Crystal, Space group, Case, Theory, Result
1:2 ordered perovskite Ba3CaTa2O9, -, under +3% shear between [1-100] and [11-20], HSE06+BSE, binding energy of the lowest zero-momentum exciton 0.633 eV; refractive index at λ = 589 nm from the Bethe–Salpeter equation 2.185
C3H12AlN, R3m, -, HSE06+BSE, binding energy of the lowest zero-momentum exciton 2.079 eV; lowest optically allowed excitonic transition energy 4.740 eV; refractive index at λ = 589 nm from the Bethe–Salpeter equation 1.706
MgSiP2O8, C2/m, -, HSE06+BSE, binding energy of the lowest zero-momentum exciton 0.936 eV; lowest optically allowed excitonic transition energy 6.179 eV; refractive index at λ = 589 nm from the Bethe–Salpeter equation 1.696
Fr2NaGaCl5F, I4mm, +1.8% shear strain between [110] and [001], HSE06+BSE, binding energy of the lowest zero-momentum exciton 0.929 eV; lowest optically allowed excitonic transition energy 3.529 eV; refractive index at λ = 589 nm from the Bethe–Salpeter equation 1.872
Cs2RbAlF6, Fm-3m, -, G0W0+BSE, binding energy of the lowest zero-momentum exciton 1.282 eV; refractive index at λ = 589 nm from the Bethe–Salpeter equation 1.490
MgNb2O6, P-31m, with the lattice vectors of MgV2O6, G0W0+BSE, binding energy of the lowest zero-momentum exciton 0.835 eV; lowest optically allowed excitonic transition energy 4.184 eV; refractive index at λ = 589 nm from the Bethe–Salpeter equation 2.341
SiBr4, I-42m, -, G0W0+BSE, binding energy of the lowest zero-momentum exciton 2.151 eV; lowest optically allowed excitonic transition energy 5.887 eV; refractive index at λ = 589 nm from the Bethe–Salpeter equation 1.731
CsH3Zn2S2O10, C2/m, -, HSE06+BSE, binding energy of the lowest zero-momentum exciton 1.056 eV; refractive index at λ = 589 nm from the Bethe–Salpeter equation 1.680